Computed values

* Sr₂CoAsN [P4/mmm, No. 123]: r2SCAN interband contribution to ε2 at 0.5 eV 8.4, interband contribution to ε2 at 0.75 eV 2.9, interband contribution to ε2 at 1 eV 3.7, interband contribution to ε2 at 1.25 eV 4.8, interband contribution to ε2 at 1.5 eV 6.7, interband contribution to ε2 at 2 eV 7.2
* lanthanum copper germanide La₂CuGe₆ [Amm2, No. 38]: r2SCAN interband contribution to ε2 at 0.5 eV 81, interband contribution to ε2 at 0.75 eV 61, interband contribution to ε2 at 1 eV 45, interband contribution to ε2 at 1.25 eV 31, interband contribution to ε2 at 1.5 eV 24, interband contribution to ε2 at 2 eV 15